DFT results

Within r2SCAN+D4, trigonal Sb2Se (P-3m1) is found to have a mean interband contribution to Im ε between 800 and 2500 nm of 20.9.
Within r2SCAN+rVV10, monoclinic Nb2Se (C2/m) is found to have a mean interband contribution to Im ε between 800 and 2500 nm of 44.2, an average C_abs/V of a small sphere in water (λ = 700–1350 nm) of 4.7 μm² per μm³ and an average C_abs/V of a small sphere in water (λ = 400–700 nm) of 13.2 μm² per μm³.